Calculations on MgTeCl6 (R3) (gap: G0W0, wavelength: 230, thickness: 500) with an independent-particle absorption spectrum with spin-orbit coupling (r2SCAN, with G0W0's shift) yield a calculated energy of the absorption threshold above the fundamental gap, including spin–orbit interaction of 0.03 eV, a refractive index at 230 nm including spin-orbit coupling of 3.24 and a birefringence at 230 nm with SOC of 0.590.
Calculations on chalcopyrite silver aluminum ditelluride (gap: HSE06, wavelength: 589, thickness: 500) with an independent-particle absorption spectrum with spin-orbit coupling (PBE, with HSE06's shift) yield a calculated energy of the absorption threshold above the fundamental gap, including spin–orbit interaction of 0.10 eV, a difference in optical absorption threshold between polarizations including spin-orbit interaction of 0.13 eV, an α<sub>SOC</sub>(589 nm) of 1.39 per μm, a maximum theoretical photovoltaic efficiency of a 500 nm thick absorber layer including spin-orbit coupling of 20.5 %, a refractive index at 589 nm including spin-orbit coupling of 3.19 and a birefringence at 589 nm with SOC of 0.032.